DFT results

1. SrPt2In2 in #139: r²SCAN mean atoms-in-molecules (AIM) basin volume for Sr 19.2 Å3, mean atoms-in-molecules (AIM) basin volume for Pt 28.2 Å3, mean atoms-in-molecules (AIM) basin volume for In 20.0 Å3
2. MgSn4 in #139: r²SCAN mean atoms-in-molecules (AIM) basin volume for Mg 8.2 Å3, mean atoms-in-molecules (AIM) basin volume for Sn 34.5 Å3
3. BaPt4Ga2 in #136: r²SCAN mean atoms-in-molecules (AIM) basin volume for Ba 22.5 Å3, mean atoms-in-molecules (AIM) basin volume for Pt 20.2 Å3, mean atoms-in-molecules (AIM) basin volume for Ga 12.7 Å3
4. Hg2OsF8 in P-1: r²SCAN mean atoms-in-molecules (AIM) basin volume for Hg 18.8 Å3, mean atoms-in-molecules (AIM) basin volume for Os 11.8 Å3, mean atoms-in-molecules (AIM) basin volume for F 13.8 Å3
5. Sc4Ni2Ir in #166: r²SCAN mean atoms-in-molecules (AIM) basin volume for Sc 11.9 Å3, mean atoms-in-molecules (AIM) basin volume for Ni 25.4 Å3, mean atoms-in-molecules (AIM) basin volume for Ir 26.1 Å3
6. C6HCl4NO2 in P-1: r²SCAN+rVV10 mean atoms-in-molecules (AIM) basin volume for C 9.1 Å3, mean atoms-in-molecules (AIM) basin volume for H 6.0 Å3, mean atoms-in-molecules (AIM) basin volume for O 16.8 Å3, mean atoms-in-molecules (AIM) basin volume for N 6.3 Å3, mean atoms-in-molecules (AIM) basin volume for Cl 28.9 Å3
7. Sr4AuSn in C2/c: r²SCAN mean atoms-in-molecules (AIM) basin volume for Sr 28.1 Å3, mean atoms-in-molecules (AIM) basin volume for Au 54.7 Å3, mean atoms-in-molecules (AIM) basin volume for Sn 69.6 Å3
8. LiPt2 in #227: r²SCAN mean atoms-in-molecules (AIM) basin volume for Li 3.9 Å3, mean atoms-in-molecules (AIM) basin volume for Pt 23.1 Å3
9. CaFe(NO)(CN)5·4H2O in #2: r²SCAN+rVV10 mean atoms-in-molecules (AIM) basin volume for Ca 12.1 Å3, mean atoms-in-molecules (AIM) basin volume for Fe 7.6 Å3, mean atoms-in-molecules (AIM) basin volume for C 10.4 Å3, mean atoms-in-molecules (AIM) basin volume for O 18.3 Å3, mean atoms-in-molecules (AIM) basin volume for N 19.4 Å3, mean atoms-in-molecules (AIM) basin volume for H 2.3 Å3
10. C14H20O2S in #1: r²SCAN+rVV10 mean atoms-in-molecules (AIM) basin volume for C 10.2 Å3, mean atoms-in-molecules (AIM) basin volume for H 6.5 Å3, mean atoms-in-molecules (AIM) basin volume for O 16.9 Å3, mean atoms-in-molecules (AIM) basin volume for S 17.3 Å3
11. indium(I) selenide (In2Se) in #58: r²SCAN+rVV10 mean atoms-in-molecules (AIM) basin volume for In 26.2 Å3, mean atoms-in-molecules (AIM) basin volume for Se 30.9 Å3
12. BaCaAg2 in #123: r²SCAN mean atoms-in-molecules (AIM) basin volume for Ba 30.4 Å3, mean atoms-in-molecules (AIM) basin volume for Ca 15.2 Å3, mean atoms-in-molecules (AIM) basin volume for Ag 35.8 Å3